First-principles data

With HSEsol, we obtain for zinc-blende Si0.5Ge0.5 a computed E_g^dir of 2.569 eV.
With HSE06+D3, we obtain for NbOCl2 [#12] a computed E_g^dir of 1.811 eV.
With HSE06, we obtain for Au3VTe4 [#215] a computed E_g^dir of 1.242 eV.
With mBEEF, we obtain for ordered Na0.5Li0.5NbS2 [#164] a computed E_g^dir of 1.712 eV.
Calculations on a sheet of PdSnSe4 [C2/m] (4 layers) with HISS yield a computed E_g^dir of 1.367 eV.
Calculations on YAlO3 [#26] with evGW@r2SCAN yield a computed E_g^dir of 7.134 eV.
With HSE06, we obtain for the (001) face of RuSeTe [#198] (slab thickness = 9.2 Å) a computed E_g^dir of 1.300 eV.
With HSE06@PBE, we obtain for a sheet of InSbSiTe4 a computed E_g^dir of 0.674 eV.
Calculations on zinc-blende AlAs [F-43m] with GW (G₀W₀@HSE06) yield a computed E_g^dir of 3.361 eV. Experiment gives it a smallest direct gap of 3.13 eV (Gamma-Gamma).
With RS-DDH, we obtain for Zn4InGaO7 [#194] (+2% [1-100] uniaxial strain) a computed E_g^dir of 3.363 eV.
Calculations on BAl3Sb4 [#160] (at 1.5 gigapascals) with HSE06 (remark: doubtful) yield a computed E_g^dir of 0.249 eV.
With r2SCAN0, we obtain for ScSb3Se4TeS [#6] (at 1.5 gigapascals) a computed E_g^dir of 1.548 eV.
With HSE06, we obtain for Sr2PbSnO6 [#14] (at 4 gigapascals) a computed E_g^dir of 2.587 eV.
Calculations on Rb3RhH6 [#225] (-0.8% [110] uniaxial strain) with PBEsol yield a computed E_g^dir of 2.986 eV.